Formula; Symmetry; expt.; Method; Result
Nb3V2W3; Immm; -; r²SCAN; "shear modulus μ 81.1 GPa; elastic modulus (E) 217 GPa; Poisson's ratio 0.34; density 12.1 g/cc; B 225 GPa; universal anisotropy 0.24"
Ga2HgSe3; #11; -; r²SCAN; "shear modulus μ 6 GPa; elastic modulus (E) 14 GPa"
Ti3Ca2O8; #12; -; r2SCAN+U; "shear modulus μ 60 GPa; elastic modulus (E) 158 GPa"
Cd2Ba2Sb3; #12; -; r2SCAN+rVV10; "shear modulus μ 23.6 GPa; elastic modulus (E) 59.0 GPa; Poisson's ratio 0.25; density 6.07 g/cc; B 38.8 GPa; universal anisotropy 0.39"
ZnIr5Mg2Si2; #127; -; r²SCAN; "shear modulus μ 72.8 GPa; elastic modulus (E) 195 GPa; Poisson's ratio 0.34; density 12.8 g/cc; B 203 GPa; universal anisotropy 1.8"
Zn2Cd2CuNi; #99; -; r2SCAN+rVV10; "shear modulus μ 30 GPa; elastic modulus (E) 82 GPa"
GaIrMnV; #119; -; r²SCAN; "shear modulus μ 73.7 GPa; elastic modulus (E) 193 GPa; Poisson's ratio 0.31; density 11.1 g/cc; B 171 GPa; universal anisotropy 1.8"
hexagonal terbium trihydroxide; #176; density 5660 kg/m³ (hexagonal); r²SCAN; "shear modulus μ 34.9 GPa; elastic modulus (E) 92.0 GPa; Poisson's ratio 0.32; density 5.74 g/cc; B 81.8 GPa; universal anisotropy 0.27"
RuMnTa2; #123; -; r²SCAN; "shear modulus μ 113 GPa; elastic modulus (E) 297 GPa; Poisson's ratio 0.31; density 14.4 g/cc; B 265 GPa; universal anisotropy 0.13"
double perovskite RuHoBa2O6; -; -; r²SCAN; "shear modulus μ 87.5 GPa; elastic modulus (E) 221 GPa; Poisson's ratio 0.26; density 7.31 g/cc; B 153 GPa; universal anisotropy 0.30"
MnGe2; I4/mcm; -; r²SCAN; "shear modulus μ 67 GPa; elastic modulus (E) 160 GPa"
Gd2HgO4; C2/m; -; r²SCAN; "shear modulus μ 49 GPa; elastic modulus (E) 128 GPa"
Hf3ScC4; #221; -; GGA-PBEsol; "shear modulus μ 162 GPa; elastic modulus (E) 393 GPa"
Ag2MgSr; #194; -; r²SCAN; "shear modulus μ 17.4 GPa; elastic modulus (E) 44.9 GPa; Poisson's ratio 0.29; density 5.21 g/cc; B 32.6 GPa; universal anisotropy 0.38"
FeMnSc2Ge2; #72; -; r²SCAN; "shear modulus μ 69.0 GPa; elastic modulus (E) 167 GPa; Poisson's ratio 0.21; density 5.62 g/cc; B 95.9 GPa; universal anisotropy 0.41"
Chevrel-phase Mo6PrSe8; -; -; r²SCAN; "shear modulus μ 38.1 GPa; elastic modulus (E) 97.9 GPa; Poisson's ratio 0.28; density 7.06 g/cc; B 72.8 GPa; universal anisotropy 0.64"